Simulation summary

beta-zirconium nitride iodide by rev-vdW-DF2 => magnetic moment 0.00 μB/formula unit
monoclinic Cd4Cs2Se8SnZn (C2/c) by r2SCAN+rVV10 => magnetic moment 0.00 μB/formula unit
monoclinic lithium manganese dioxide (P2/c) by PBE+U => magnetic moment 0.00 μB/formula unit
tetragonal CsP2Ru2 (I4/mmm) by r2SCAN+rVV10 => magnetic moment 0.00 μB/formula unit
monoclinic Bi2CeLi3 (C2/m) by PBEsol (remark: another spin order may be lower) => magnetic moment 0.98 μB/formula unit
tetragonal B3Cr5 (I4/mcm) by r2SCAN => magnetic moment 0.00 μB/formula unit
hexagonal BaPt (P6_3/mmc) by PBE => magnetic moment 0.00 μB/formula unit
tetragonal NiPt6Rh (P4/mmm) by r2SCAN => magnetic moment 4.06 μB/formula unit
Ba3CrTe4Br (I4/mcm) by PBE => magnetic moment 0.00 μB/formula unit
tetragonal AlZn2 (P4/mmm) by r2SCAN => magnetic moment 0.00 μB/formula unit
C38-type manganese aluminum germanide by PBEsol+SOC => magnetic moment 1.77 μB/formula unit
orthorhombic BGaNi2O5 (Pbam) by r2SCAN+U => magnetic moment 0.00 μB/formula unit
Ag2CrO2 (P-3m1) by r2SCAN => magnetic moment 2.8 μB/formula unit
triclinic Cs8FN9O5Se (P1) by r2SCAN+rVV10 => magnetic moment 0.00 μB/formula unit
monoclinic Co3Ru2 (C2/m) by r2SCAN+rVV10 (remark: another spin order may be lower) => magnetic moment 7.53 μB/formula unit
L10 FePd by PBEsol (remark: not the ground state) => magnetic moment 0.00 μB/formula unit
cubic Cl6CuDyRb2 (Fm-3m) by r2SCAN (remark: another spin order may be lower) => magnetic moment 5.0 μB/formula unit
hexagonal BKMnO3 (P6_3/mmc) by PBE+U => magnetic moment 0.00 μB/formula unit
CaLaMnNbO6 (Pc) by r2SCAN => magnetic moment 0.00 μB/formula unit
orthorhombic In2S2Se2Sr (Fddd) by r2SCAN+rVV10 => magnetic moment 0.00 μB/formula unit
orthorhombic CuInS3U (Cmcm) by r2SCAN+rVV10 (remark: the magnetic order is undecided) => magnetic moment 2.00 μB/formula unit
hexagonal N3PbZr4 (P6_3/mmc) by r2SCAN => magnetic moment 0.00 μB/formula unit
orthorhombic F3Fe2Mn2O5 (Amm2) by r2SCAN+U (remark: the magnetic order is undecided) => magnetic moment 3.0 μB/formula unit
monoclinic NbO4Sb (Cc) by r2SCAN+U => magnetic moment 0.00 μB/formula unit
tetragonal Be2PoTe (P-4m2) by HSE06+D3 => magnetic moment 0.00 μB/formula unit
Ni2MnCu (C2/c) by HISS (remark: not the ground state) => magnetic moment 6.37 μB/formula unit
tetragonal Ag2BaKPo4 (I4mm) by r2SCAN => magnetic moment 0.00 μB/formula unit
trigonal CaO6TeZr (P321) by r2SCAN => magnetic moment 0.00 μB/formula unit
orthorhombic dipotassium pentaselenide (Cmcm) by r2SCAN+rVV10 => magnetic moment 0.00 μB/formula unit
Y2PdMn3In4 (P-4m2) by PBEsol (remark: another spin order may be lower) => magnetic moment 10.46 μB/formula unit
orthorhombic BaCaMgSb2 (Cmc2_1) by r2SCAN+rVV10 => magnetic moment 0.00 μB/formula unit
hexagonal Al9C16Zr10 (P6_3mc) by r2SCAN => magnetic moment 0.00 μB/formula unit